When Ba$_2$PdAu (P4/mmm) is calculated with r2SCAN, the computed E$_g$ (with SOC) is 0.00 eV.

We ran HSE06 on AgBi$_2$S$_4$ (Fd$\bar{3}$m) and found that its computed E$_g$ (with SOC) is 0.00 eV.

When a disordered solid solution of GeSnS (Ge fraction 0.107) (Pnma) is calculated with HSE06, the computed E$_g$ (with SOC) is 1.22 eV, the computed smallest direct band-gap energy E$_g$,dir is 1.57 eV and the computed band gap bowing parameter is 0.13 eV.

When a disordered solid solution of Ba$_{0.75}$Sr$_{0.25}$MoO$_4$ (I4$_1$/a) is calculated with HSE06, the computed E$_g$ (with SOC) is 5.49 eV and the computed band gap bowing parameter is 0.04 eV.